Simulation summary

- Pa2H2SeS2 (R-3m): r2SCAN+rVV10 E above hull 54 meV/atom, atomization energy per atom 5.25 eV per atom, electronic DOS g(E_F) 0.59 per eV per atom, unenhanced Sommerfeld coefficient γ 9.80 mJ/(mol K²), D_calc 7.57 g/cc, heat of formation with spin-orbit effects included -1.365 eV per atom
- orthorhombic Sc6ZnAl5 (Cmmm): r2SCAN E above hull 0.0 meV/atom, atomization energy per atom 4.10 eV per atom, electronic DOS g(E_F) 0.41 per eV per atom, unenhanced Sommerfeld coefficient γ 11.5 mJ/(mol K²), D_calc 3.41 g/cc
- monoclinic Sr3Ag3Sn8 (C2/m): r2SCAN E above hull 68 meV/atom, atomization energy per atom 3.19 eV per atom, electronic DOS g(E_F) 0.32 per eV per atom, unenhanced Sommerfeld coefficient γ 10.5 mJ/(mol K²), D_calc 6.70 g/cc, heat of formation with spin-orbit effects included -0.329 eV per atom
- orthorhombic Sc3Mg2Pd3 (Immm): r2SCAN E above hull 36 meV/atom, atomization energy per atom 4.13 eV per atom, electronic DOS g(E_F) 0.52 per eV per atom, unenhanced Sommerfeld coefficient γ 9.92 mJ/(mol K²), D_calc 5.51 g/cc
- monoclinic Sc3Ni2Sn4 (C2/m): r2SCAN E above hull 40 meV/atom, atomization energy per atom 4.37 eV per atom, electronic DOS g(E_F) 0.51 per eV per atom, unenhanced Sommerfeld coefficient γ 10.89 mJ/(mol K²), D_calc 6.59 g/cc, heat of formation with spin-orbit effects included -0.549 eV per atom
- trigonal LaScCu2Si2 (P-3m1): r2SCAN E above hull 0.0 meV/atom, atomization energy per atom 4.87 eV per atom, electronic DOS g(E_F) 0.34 per eV per atom, unenhanced Sommerfeld coefficient γ 4.80 mJ/(mol K²), D_calc 5.53 g/cc
- orthorhombic Sc2Cu2Si3 (Cmcm): r2SCAN E above hull 2 meV/atom, atomization energy per atom 4.90 eV per atom, electronic DOS g(E_F) 0.26 per eV per atom, unenhanced Sommerfeld coefficient γ 4.27 mJ/(mol K²), D_calc 4.66 g/cc
- Ho2Ni12P7 (P-6): r2SCAN E above hull 0.0 meV/atom, electronic DOS g(E_F) 0.47 per eV per atom, unenhanced Sommerfeld coefficient γ 23.3 mJ/(mol K²), D_calc 8.16 g/cc
- tetragonal Pd5AuBi4 (I4): r2SCAN E above hull 98 meV/atom, atomization energy per atom 3.47 eV per atom, electronic DOS g(E_F) 0.41 per eV per atom, unenhanced Sommerfeld coefficient γ 9.7 mJ/(mol K²), D_calc 12.42 g/cc, heat of formation with spin-orbit effects included -0.121 eV per atom
- CH4I (Ama2): r2SCAN+rVV10 E above hull 56 meV/atom, atomization energy per atom 3.24 eV per atom, electronic DOS g(E_F) 0.09 per eV per atom, unenhanced Sommerfeld coefficient γ 1.32 mJ/(mol K²), D_calc 3.04 g/cc, heat of formation with spin-orbit effects included -0.162 eV per atom
- ZrPt2 (I4/mmm): r2SCAN E above hull 74 meV/atom, atomization energy per atom 6.76 eV per atom, electronic DOS g(E_F) 0.50 per eV per atom, unenhanced Sommerfeld coefficient γ 3.51 mJ/(mol K²), D_calc 15.25 g/cc, heat of formation with spin-orbit effects included -1.040 eV per atom
- cubic Ba2ScRhO6 (Fm-3m): r2SCAN E above hull 0.0 meV/atom, atomization energy per atom 5.64 eV per atom, electronic DOS g(E_F) 0.32 per eV per atom, unenhanced Sommerfeld coefficient γ 7.6 mJ/(mol K²), D_calc 6.42 g/cc
- Ca5Rh2Au2 (Cmce): r2SCAN E above hull 52 meV/atom, atomization energy per atom 3.67 eV per atom, electronic DOS g(E_F) 0.42 per eV per atom, unenhanced Sommerfeld coefficient γ 8.82 mJ/(mol K²), D_calc 5.98 g/cc, heat of formation with spin-orbit effects included -0.536 eV per atom
- orthorhombic Li2PdPb2 (Fddd): r2SCAN E above hull 5 meV/atom, atomization energy per atom 2.96 eV per atom, electronic DOS g(E_F) 0.36 per eV per atom, unenhanced Sommerfeld coefficient γ 4.30 mJ/(mol K²), D_calc 8.25 g/cc, heat of formation with spin-orbit effects included -0.390 eV per atom
- orthorhombic Pd2Cu3Au3 (Immm): r2SCAN E above hull 40 meV/atom, atomization energy per atom 3.86 eV per atom, electronic DOS g(E_F) 0.39 per eV per atom, unenhanced Sommerfeld coefficient γ 7.36 mJ/(mol K²), D_calc 14.06 g/cc, heat of formation with spin-orbit effects included -0.098 eV per atom
- hexagonal YbAgBi (P63mc): r2SCAN+rVV10 E above hull 16 meV/atom, atomization energy per atom 3.26 eV per atom, electronic DOS g(E_F) 0.18 per eV per atom, unenhanced Sommerfeld coefficient γ 1.26 mJ/(mol K²), D_calc 10.66 g/cc, heat of formation with spin-orbit effects included -0.568 eV per atom
- tetragonal ScCuIn5 (P4/mmm): r2SCAN E above hull 40 meV/atom, atomization energy per atom 3.07 eV per atom, electronic DOS g(E_F) 0.38 per eV per atom, unenhanced Sommerfeld coefficient γ 6.16 mJ/(mol K²), D_calc 7.34 g/cc
- tetragonal YAgSn (P4/nmm): r2SCAN E above hull 39 meV/atom, atomization energy per atom 4.04 eV per atom, electronic DOS g(E_F) 0.22 per eV per atom, unenhanced Sommerfeld coefficient γ 1.56 mJ/(mol K²), D_calc 7.24 g/cc, heat of formation with spin-orbit effects included -0.629 eV per atom
- ZrRuGa2 (P21/m): r2SCAN E above hull 65 meV/atom, atomization energy per atom 4.98 eV per atom, electronic DOS g(E_F) 0.55 per eV per atom, unenhanced Sommerfeld coefficient γ 5.16 mJ/(mol K²), D_calc 8.36 g/cc
- monoclinic Cs2Cu2Br5 (C2/m): r2SCAN+rVV10 E above hull 14 meV/atom, atomization energy per atom 3.06 eV per atom, electronic DOS g(E_F) 0.13 per eV per atom, unenhanced Sommerfeld coefficient γ 2.70 mJ/(mol K²), D_calc 4.64 g/cc
- hexagonal Ba3NiIr2O9 (P63/mmc): r2SCAN E above hull 16 meV/atom, atomization energy per atom 5.25 eV per atom, electronic DOS g(E_F) 0.48 per eV per atom, unenhanced Sommerfeld coefficient γ 16.8 mJ/(mol K²), D_calc 8.16 g/cc, heat of formation with spin-orbit effects included -1.893 eV per atom
- CaYPt2 (P4/mmm): r2SCAN E above hull 27 meV/atom, atomization energy per atom 5.54 eV per atom, electronic DOS g(E_F) 0.40 per eV per atom, unenhanced Sommerfeld coefficient γ 3.80 mJ/(mol K²), D_calc 10.19 g/cc, heat of formation with spin-orbit effects included -1.092 eV per atom
- Pd2AuGa2 (P4/mbm): r2SCAN E above hull 48 meV/atom, atomization energy per atom 3.94 eV per atom, electronic DOS g(E_F) 0.30 per eV per atom, unenhanced Sommerfeld coefficient γ 3.55 mJ/(mol K²), D_calc 11.86 g/cc, heat of formation with spin-orbit effects included -0.476 eV per atom
- hexagonal NbCo3B2 (P6/mmm): r2SCAN E above hull 98 meV/atom, atomization energy per atom 5.82 eV per atom, electronic DOS g(E_F) 0.44 per eV per atom, unenhanced Sommerfeld coefficient γ 6.18 mJ/(mol K²), D_calc 8.30 g/cc